r²SCAN run on Sr2PdZn4Si3 (space group P-4m2) finished: unscreened plasma energy of free electrons = 3.88 eV, least unscreened plasma energy over polarisations = 2.69 eV, lowest plasmon = 13.29 eV, sunlight absorbed by an opaque piece = 47 %, daylight through a 10 nm film = 23 %, width of hyperbolic range = 0.00 eV
r²SCAN run on Ge2 Hf2 Pd1 (space group C2/m, no. 12) finished: unscreened plasma energy of free electrons = 2.96 eV, least unscreened plasma energy over polarisations = 2.51 eV, lowest plasmon = 17.99 eV, sunlight absorbed by an opaque piece = 47 %, daylight through a 10 nm film = 23 %, width of hyperbolic range = 0.00 eV
r²SCAN run on Co3 Ir1 (space group I4/mmm, no. 139) finished: unscreened plasma energy of free electrons = 6.50 eV, least unscreened plasma energy over polarisations = 6.30 eV, lowest plasmon = 21.62 eV, plasmonic quality −ε1/ε2 at 633 nm = 0.27, sunlight absorbed by an opaque piece = 32 %, daylight through a 10 nm film = 17 %
r²SCAN run on In1 Pd14 Ti1 (space group P4/mmm, no. 123) finished: unscreened plasma energy of free electrons = 4.12 eV, least unscreened plasma energy over polarisations = 3.67 eV, plasmonic quality −ε1/ε2 at 633 nm = 0.59, sunlight absorbed by an opaque piece = 30 %, daylight through a 10 nm film = 19 %, width of hyperbolic range = 0.00 eV
r²SCAN run on Ag4 Y3 Zn4 (space group Immm, no. 71) finished: unscreened plasma energy of free electrons = 4.83 eV, least unscreened plasma energy over polarisations = 4.38 eV, lowest plasmon = 11.63 eV, plasmonic quality −ε1/ε2 at 633 nm = 1.1, sunlight absorbed by an opaque piece = 29 %, daylight through a 10 nm film = 42 %
r²SCAN run on ZrNi2Zn (space group P63/mmc) finished: unscreened plasma energy of free electrons = 4.50 eV, lowest plasmon = 14.39 eV, plasmonic quality −ε1/ε2 at 633 nm = 0.20, sunlight absorbed by an opaque piece = 41 %, daylight through a 10 nm film = 30 %, width of hyperbolic range = 0.00 eV
r²SCAN run on Ag4 Al2 La1 Mg1 (space group R-3m, no. 166) finished: unscreened plasma energy of free electrons = 5.21 eV, least unscreened plasma energy over polarisations = 4.26 eV, lowest plasmon = 11.24 eV, plasmonic quality −ε1/ε2 at 633 nm = 0.56, sunlight absorbed by an opaque piece = 33 %, daylight through a 10 nm film = 35 %
r²SCAN run on Co1 Fe2 Zr3 (space group Cmmm, no. 65) finished: unscreened plasma energy of free electrons = 5.02 eV, least unscreened plasma energy over polarisations = 4.73 eV, lowest plasmon = 16.53 eV, sunlight absorbed by an opaque piece = 45 %, daylight through a 10 nm film = 21 %, width of hyperbolic range = 0.00 eV
r²SCAN run on Ca1 Ga1 Mg1 Pt1 (space group C2/m, no. 12) finished: unscreened plasma energy of free electrons = 4.44 eV, least unscreened plasma energy over polarisations = 3.34 eV, lowest plasmon = 12.06 eV, plasmonic quality −ε1/ε2 at 633 nm = 0.63, sunlight absorbed by an opaque piece = 35 %, daylight through a 10 nm film = 34 %
r²SCAN run on Y5AgAl4 (space group P4/mmm) finished: unscreened plasma energy of free electrons = 2.90 eV, least unscreened plasma energy over polarisations = 1.99 eV, lowest plasmon = 13.00 eV, plasmonic quality −ε1/ε2 at 633 nm = 0.05, sunlight absorbed by an opaque piece = 42 %, daylight through a 10 nm film = 19 %
r²SCAN run on Ge1 Rh1 Ti1 (space group P-62m, no. 189) finished: unscreened plasma energy of free electrons = 2.39 eV, least unscreened plasma energy over polarisations = 1.91 eV, lowest plasmon = 18.56 eV, sunlight absorbed by an opaque piece = 45 %, daylight through a 10 nm film = 20 %, width of hyperbolic range = 0.00 eV
r²SCAN run on La2Cu3Si5 (space group Ibam) finished: unscreened plasma energy of free electrons = 4.05 eV, least unscreened plasma energy over polarisations = 2.70 eV, lowest plasmon = 15.21 eV, plasmonic quality −ε1/ε2 at 633 nm = 0.02, sunlight absorbed by an opaque piece = 40 %, daylight through a 10 nm film = 19 %
r²SCAN run on Ni1 Sn1 (space group P63/mmc, no. 194) finished: unscreened plasma energy of free electrons = 7.11 eV, least unscreened plasma energy over polarisations = 5.47 eV, lowest plasmon = 14.95 eV, sunlight absorbed by an opaque piece = 36 %, daylight through a 10 nm film = 28 %, width of hyperbolic range = 0.18 eV
r²SCAN run on Ag2 Al1 Pd3 (space group Cmmm, no. 65) finished: unscreened plasma energy of free electrons = 5.67 eV, least unscreened plasma energy over polarisations = 4.81 eV, plasmonic quality −ε1/ε2 at 633 nm = 0.59, sunlight absorbed by an opaque piece = 33 %, daylight through a 10 nm film = 32 %, width of hyperbolic range = 0.00 eV
r²SCAN run on Nb1 Sc1 Zn6 (space group P4/mmm, no. 123) finished: unscreened plasma energy of free electrons = 3.67 eV, least unscreened plasma energy over polarisations = 2.34 eV, lowest plasmon = 14.43 eV, plasmonic quality −ε1/ε2 at 633 nm = 0.42, sunlight absorbed by an opaque piece = 43 %, daylight through a 10 nm film = 38 %
r²SCAN run on Pt3 S1 Se4 Y8 (space group R-3m, no. 166) finished: unscreened plasma energy of free electrons = 2.46 eV, least unscreened plasma energy over polarisations = 2.28 eV, lowest plasmon = 12.21 eV, sunlight absorbed by an opaque piece = 59 %, daylight through a 10 nm film = 64 %, width of hyperbolic range = 0.00 eV
r²SCAN run on BaC8 (space group Fddd) finished: unscreened plasma energy of free electrons = 4.51 eV, least unscreened plasma energy over polarisations = 1.43 eV, lowest plasmon = 3.33 eV, width of clear window above plasmon = 0.38 eV, plasmonic quality −ε1/ε2 at 633 nm = 1.9, sunlight absorbed by an opaque piece = 38 %
r²SCAN run on Al2 La2 Pd3 Pt1 (space group P3m1, no. 156) finished: unscreened plasma energy of free electrons = 4.52 eV, least unscreened plasma energy over polarisations = 3.52 eV, lowest plasmon = 12.17 eV, plasmonic quality −ε1/ε2 at 633 nm = 0.33, sunlight absorbed by an opaque piece = 40 %, daylight through a 10 nm film = 45 %
r²SCAN run on NiCu2Zn9 (space group P-1) finished: unscreened plasma energy of free electrons = 8.08 eV, least unscreened plasma energy over polarisations = 7.89 eV, lowest plasmon = 12.63 eV, plasmonic quality −ε1/ε2 at 633 nm = 0.58, sunlight absorbed by an opaque piece = 25 %, daylight through a 10 nm film = 17 %
r²SCAN run on Mg6Cu2In (space group Immm) finished: unscreened plasma energy of free electrons = 4.89 eV, least unscreened plasma energy over polarisations = 4.73 eV, lowest plasmon = 11.28 eV, plasmonic quality −ε1/ε2 at 633 nm = 1.7, sunlight absorbed by an opaque piece = 17 %, daylight through a 10 nm film = 21 %
r²SCAN run on TaRuSi (space group Ima2) finished: unscreened plasma energy of free electrons = 2.04 eV, least unscreened plasma energy over polarisations = 1.32 eV, lowest plasmon = 23.24 eV, sunlight absorbed by an opaque piece = 45 %, daylight through a 10 nm film = 16 %, width of hyperbolic range = 0.00 eV
r²SCAN+rVV10 run on Ba2PdPt3Bi4 (space group P-4m2) finished: unscreened plasma energy of free electrons = 3.77 eV, least unscreened plasma energy over polarisations = 2.09 eV, lowest plasmon = 11.00 eV, plasmonic quality −ε1/ε2 at 633 nm = 0.17, sunlight absorbed by an opaque piece = 45 %, daylight through a 10 nm film = 40 %
r²SCAN run on Cu4 Ge4 La3 (space group Immm, no. 71) finished: unscreened plasma energy of free electrons = 2.75 eV, least unscreened plasma energy over polarisations = 2.37 eV, lowest plasmon = 14.23 eV, sunlight absorbed by an opaque piece = 51 %, daylight through a 10 nm film = 23 %, width of hyperbolic range = 0.00 eV
r²SCAN run on Ca2 In2 Mg2 Sr1 (space group R-3m, no. 166) finished: unscreened plasma energy of free electrons = 1.95 eV, least unscreened plasma energy over polarisations = 1.86 eV, lowest plasmon = 10.40 eV, plasmonic quality −ε1/ε2 at 633 nm = 0.19, sunlight absorbed by an opaque piece = 45 %, daylight through a 10 nm film = 26 %
r²SCAN run on Ga1 Mg4 Zn3 (space group R-3m, no. 166) finished: unscreened plasma energy of free electrons = 8.61 eV, least unscreened plasma energy over polarisations = 8.55 eV, lowest plasmon = 12.34 eV, plasmonic quality −ε1/ε2 at 633 nm = 3.4, sunlight absorbed by an opaque piece = 14 %, daylight through a 10 nm film = 29 %
r²SCAN run on MgRuCuZn (space group Pmmm) finished: unscreened plasma energy of free electrons = 4.67 eV, least unscreened plasma energy over polarisations = 3.38 eV, lowest plasmon = 15.77 eV, sunlight absorbed by an opaque piece = 46 %, daylight through a 10 nm film = 21 %, width of hyperbolic range = 0.00 eV
r²SCAN run on Al1 Ga1 O1 Y4 (space group Cmcm, no. 63) finished: unscreened plasma energy of free electrons = 1.52 eV, least unscreened plasma energy over polarisations = 1.37 eV, lowest plasmon = 3.99 eV, width of clear window above plasmon = 0.00 eV, plasmonic quality −ε1/ε2 at 633 nm = 0.13, sunlight absorbed by an opaque piece = 47 %
r²SCAN+rVV10 run on Ir1 La4 Se3 (space group Cmmm, no. 65) finished: unscreened plasma energy of free electrons = 2.35 eV, least unscreened plasma energy over polarisations = 2.10 eV, lowest plasmon = 11.43 eV, sunlight absorbed by an opaque piece = 65 %, daylight through a 10 nm film = 65 %, width of hyperbolic range = 0.00 eV
r²SCAN run on Ga1 Ir1 La1 N1 (space group P4/nmm, no. 129) finished: unscreened plasma energy of free electrons = 3.21 eV, least unscreened plasma energy over polarisations = 2.20 eV, lowest plasmon = 1.79 eV, width of clear window above plasmon = 0.00 eV, sunlight absorbed by an opaque piece = 52 %, daylight through a 10 nm film = 46 %
r²SCAN run on Au1 Ba3 Pt8 (space group R3m, no. 160) finished: unscreened plasma energy of free electrons = 3.79 eV, least unscreened plasma energy over polarisations = 3.69 eV, lowest plasmon = 11.64 eV, sunlight absorbed by an opaque piece = 46 %, daylight through a 10 nm film = 22 %, width of hyperbolic range = 0.00 eV
r²SCAN run on Mg7Ag2In (space group P3m1) finished: unscreened plasma energy of free electrons = 5.91 eV, least unscreened plasma energy over polarisations = 5.38 eV, lowest plasmon = 10.04 eV, plasmonic quality −ε1/ε2 at 633 nm = 0.48, sunlight absorbed by an opaque piece = 25 %, daylight through a 10 nm film = 15 %
r²SCAN run on Cu2 In2 Mg1 (space group Pmmn, no. 59) finished: unscreened plasma energy of free electrons = 7.06 eV, least unscreened plasma energy over polarisations = 5.69 eV, lowest plasmon = 12.39 eV, plasmonic quality −ε1/ε2 at 633 nm = 0.26, sunlight absorbed by an opaque piece = 30 %, daylight through a 10 nm film = 19 %